First-principles data

GFN1-xTB (tight binding) gives InAl2P3 [C2/m, #12] a unit cell volume of 571.3 Å³, a number of atoms in the cell of 24 and a volume per atom of 23.80 Å³. r2SCAN+D3(BJ) gives scheelite-type yttrium orthovanadate a unit cell volume of 280.6 Å³ and a number of formula units Z of 4. PBEsol predicts that Lu2AuCu [Pmc21] has a unit cell volume (8 atoms) of 165.2 Å³. r2SCAN predicts that Ta6V3Co3C2 [Imm2, #44] has a unit cell volume of 756.0 Å³ and a number of formula units Z of 4. PBE gives LiSrP [P-62m] a unit cell volume (9 atoms) of 202.5 Å³ and a volume per atom of 22.50 Å³. r2SCAN predicts that IrCu2Zn [P4/mmm, #123] has a unit cell volume (4 atoms) of 50.44 Å³. r2SCAN gives MgZr3 [Cmcm] a unit cell volume (16 atoms) of 368.2 Å³. r2SCAN+rVV10 gives La2BiTaO7 [Cmcm, #63] a unit cell volume of 657.8 Å³ and a number of formula units Z of 4. PBEsol predicts that LuOH [R-3m, #166] has a unit cell volume (hexagonal axes) of 206.6 Å³ and a number of formula units Z of 6. LDA gives 2H-WSSe [P6_3mc, #186] a unit cell volume (6 atoms) of 109.9 Å³ and a volume per atom of 18.32 Å³. r2SCAN gives W2Tc3Al [P4/mmm, #123] a unit cell volume (Z = 1) of 88.62 Å³ and a volume per atom of 14.77 Å³. r2SCAN+rVV10 predicts that Co5Pt6 [Immm, #71] has a unit cell volume (Z = 2) of 305.3 Å³.